Calculated properties

Crystal & Symmetry & Method & Result \\
\hline
Ba2NI & R-3m & r2SCAN+rVV10 & cell volume (hexagonal axes, Z = 3) 375.2 Å³ \\
ScInO3 & Cm & SevenNet-l3i5+D3(BJ) (machine-learned potential) & cell volume (Z = 4) 255.9 Å³ \\
Zn2Ni2Ge & P-3m1 & GGA-PBEsol & cell volume 66.59 Å³; number of formula units Z 1 \\
Gd2MnAlO6 & R-3 & GGA-PBE & cell volume (hexagonal axes, Z = 3) 334.3 Å³; volume per atom 11.14 Å³ \\
Mn2TiGeC & Cmcm & r²SCAN & cell volume (20 atoms) 248.8 Å³ \\
In2BiLaO6 & Pmn2_1 & DFT-LDA & cell volume 272.6 Å³; number of formula units Z 2 \\
HfW & P4/mmm & GGA-PBEsol & cell volume 36.15 Å³; number of atoms in the cell 2 \\
Os & P6_3/mmc & DFT-LDA & cell volume (2 atoms) 27.38 Å³; volume per atom 13.69 Å³ \\